DFT results

NbNpO4 (C2/c, No. 15) by r²SCAN+U => n(Np 6d) per atom summed over filled states 1.1, occupied Np 6d band centre relative to the VBM -5.63 eV, n(Np 5f) per atom summed over filled states 4.1, occupied Np 5f band centre relative to the VBM -0.28 eV, n(Nb 4d) per atom summed over filled states 2.6, occupied Nb 4d band centre relative to the VBM -6.11 eV
Fe3Ru (Pmmn) by r2SCAN meta-GGA => n(Fe 3d) per atom summed over filled states 6.7, centroid of the occupied Fe 3d PDOS (E_F = 0) -3.07 eV, n(Ru 4d) per atom summed over filled states 7.5, centroid of the occupied Ru 4d PDOS (E_F = 0) -3.04 eV